r2SCAN meta-GGA run on BiNiO(AsO4) (P-1) finished: density = 6.74 g/cm³, energy above competing phases = -5 meV/atom, cohesive energy = 4.37 eV/atom